{"formula": "cubic Mn13Er10C18", "sg": "I-43m", "xc": "r2SCAN", "formation energy [eV atom⁻¹]": -0.39}
{"formula": "hexagonal RuCo3", "sg": "P-6m2", "xc": "r2SCAN", "largest site-resolved magnetic moment [μB]": 1.94, "net magnetization [T]": 0.00, "absolute spin polarisation at the Fermi level [%]": 0.00, "magnetic energy difference ΔE = E_other − E_FM (lowest-energy other order) [meV per magnetic atom]": -24}